Crystal  Symmetry  Method  Imaginary part of the interband dielectric function at 3 eV  Imaginary part of the interband dielectric function at 5 eV
tetragonal ScRu2Al  P4/mmm, #123  r2SCAN  12  12